| formula | theory | remark | result |
|---|---|---|---|
| largely disordered La3Pt/ZrO2 | r2SCAN | a learned potential made the glass; this method failed its lab check | eWF 3.495 eV |
| crystalline HfTaN2/HfO2, with 2 interfacial O atoms per nm² | r2SCAN | a learned potential made the glass; this method failed its lab check | eWF 4.691 eV |
| Ti3Fe/ZrO2 | r2SCAN | a learned potential made the glass; this method failed a lab check: effective work function on HfO₂ | eWF 3.73 eV |
| Cr3Al/Al2O3 | r2SCAN | a learned potential made the glass; this method failed a lab check: effective work function on HfO₂ | eWF 3.97 eV |
| TlSi/ZrO2 | r2SCAN | a learned potential made the glass; this method failed a lab check: effective work function on HfO₂ | eWF 3.945 eV |
| Bi3Ba/Al2O3 | r2SCAN | a learned potential made the glass; this method failed a lab check: effective work function on HfO₂ | eWF 3.55 eV |
| Ir3W/ZrO2 | r2SCAN | a learned potential made the glass; this method failed a lab check: effective work function on HfO₂ | eWF 4.62 eV |
| crystalline Mo3TaN4/HfSiO4, with 7 interfacial O atoms per nm² | r2SCAN | a learned potential made the glass; this method failed its lab check | eWF 5.806 eV |
| RuTi/SiO2 | r2SCAN | a learned potential made the glass | eWF 3.940 eV; work function of the metal surface exposed by separating the interface 3.559 eV |
| Ir3Rh/SiO2 | r2SCAN | a learned potential made the glass | eWF 4.82 eV; work function of the metal surface exposed by separating the interface 4.98 eV; rigid work of separation 0.605 J/m^2 |